According to HSE06 hybrid DFT, BeCu2GeS4 in I-42m has a volume of the conventional unit cell of 277.5 Å³, a number of formula units Z of 2 and a volume per atom of 17.34 Å³.

At the r2SCAN meta-GGA level, Mg2CdZnSe4 in C2/m, no. 12 shows a cell volume of 331.5 Å³ and a number of formula units Z of 2.

According to PET-OMAD-S (machine-learned potential), W2Mo4RuIr in Pmmm has a unit-cell volume (8 atoms) of 120.9 Å³ and a volume per atom of 15.12 Å³.

According to PET-OMAD-S (machine-learned potential), Sc3In2N5 in Immm, no. 71 has a volume of the unit cell of 234.3 Å³ and a number of formula units Z of 2.

At the PET-OMat-S (machine-learned potential) level, TiN in P63/mmc, no. 194 shows a cell volume V (Z = 4) of 79.28 Å³.

At the DFT (PBEsol) level, W2MoSi6 in C2/m, no. 12 shows a cell volume (18 atoms) of 240.9 Å³ and a volume per atom of 13.38 Å³.

According to PBE+U, BaMnP2O7 in P-1, no. 2 has a unit cell volume (22 atoms) of 306.0 Å³ and a volume per atom of 13.91 Å³.

At the r2SCAN meta-GGA level, RbMo3Se3 in P63/m shows a volume of the unit cell of 345.8 Å³ and a number of formula units Z of 2.

According to MACE-MPA-0 (machine-learned potential), Ba3RhO6 in C2/m, no. 12 (remark: not the ground state) has a unit cell volume (20 atoms) of 350.7 Å³.

At the MACE-MPA-0 (machine-learned potential) level, Sc2AuGa3 in P3m1, no. 156 shows a unit cell volume of 111.1 Å³ and a number of atoms in the cell of 6.

At the DFT (PBEsol) level, ordered AlP0.5As0.5 in R3m, no. 160 shows a unit cell volume (hexagonal axes) of 260.5 Å³ and a number of atoms in the cell of 12.

At the DFT (PBEsol) level, Ca2Co4B4ON in Cmmm, no. 65 shows a volume of the unit cell (Z = 2) of 242.5 Å³ and a volume per atom of 10.10 Å³.

According to r2SCAN meta-GGA, Ca3Ag2Al in P4/mmm, no. 123 has a cell volume of 151.6 Å³ and a number of atoms in the cell of 6.

At the DFT-LDA level, HfU3N4 in Pm-3m, no. 221 shows a conventional cell volume (8 atoms) of 104.3 Å³ and a volume per atom of 13.04 Å³.

At the r2SCAN meta-GGA level, CaAl2Se4 in Cccm shows a conventional cell volume (Z = 4) of 711.7 Å³ and a volume per atom of 25.42 Å³.

According to DFT (PBEsol), Zr4O7S in Pmm2, no. 25 has a unit cell volume of 157.1 Å³ and a number of formula units Z of 1.

According to AM05, In2GaBP3Sb in Amm2 has a cell volume V of 352.4 Å³ and a number of formula units Z of 2.

At the r2SCAN meta-GGA level, Sc3ZnO in Pm-3m shows a cell volume (5 atoms) of 82.09 Å³ and a volume per atom of 16.42 Å³.

According to r2SCAN meta-GGA, Cs2AgPdO4 in Amm2 has a volume of the conventional unit cell of 386.4 Å³ and a number of atoms in the cell of 16.

According to r2SCAN+U, MoF5 in C2/m, no. 12 has a volume of the unit cell of 699.8 Å³ and a number of atoms in the cell of 48.

According to r2SCAN meta-GGA, SiSn in Cm has a unit-cell volume of 322.6 Å³, a number of atoms in the cell of 12 and a volume per atom of 26.89 Å³.

At the DFT (PBEsol) level, Y3Lu3WO12 in R3 shows a unit cell volume (hexagonal axes, Z = 3) of 737.6 Å³.

According to mBEEF, Cu3Ge in Pm-3m has a volume of the conventional unit cell (4 atoms) of 49.50 Å³.

According to r2SCAN+rVV10, Li2Cd3Cl8 in R-3m, no. 166 has a volume of the unit cell (hexagonal axes, 39 atoms) of 916.5 Å³.

At the r2SCAN meta-GGA level, Hf3Mn3C in Fd-3m, no. 227 shows a volume of the unit cell of 1779 Å³, a number of formula units Z of 16 and a volume per atom of 15.88 Å³.

According to r2SCAN meta-GGA, Mn2FeCo3Si2 in Pn-3m, no. 224 has a unit cell volume (16 atoms) of 173.0 Å³.

At the r2SCANh level, TlInS2 in Cm shows a unit cell volume (Z = 4) of 453.0 Å³.

According to HSE06 hybrid DFT, HgBr3 in C2, no. 5 (remark: doubtful: it relaxed to a cell whose proportions differ from the given one's by over 8%) has a volume of the conventional unit cell of 679.2 Å³, a number of atoms in the cell of 16 and a volume per atom of 42.45 Å³.

At the r2SCAN meta-GGA level, Zn2AuGaO4 in R-3m, no. 166 shows a conventional cell volume (hexagonal axes, Z = 3) of 287.8 Å³.

According to r2SCAN meta-GGA, Y2Sc2O in P4/mmm has a volume of the unit cell of 109.8 Å³ and a number of atoms in the cell of 5.

At the r2SCAN+SOC level, Nb4PdAg in Cmmm shows a volume of the unit cell of 205.7 Å³, a number of formula units Z of 2 and a volume per atom of 17.14 Å³.

At the DFT (PBEsol) level, MnNi6In in P4/mmm, no. 123 shows a unit cell volume of 92.98 Å³ and a number of atoms in the cell of 8.